First-principles data

Formula	Symmetry	Theory	Result
W2VHf	Cmmm	DFT (PBEsol)	lowest optical phonon at the zone centre (negative if imaginary) 80.64 cm⁻¹; electron-phonon coupling constant λ 0.686; electrons' mean free path at 300 K 4.933 nm
Y6N3S2O	C2/m	DFT (PBEsol)	lowest optical phonon at the zone centre (negative if imaginary) 117.8 cm⁻¹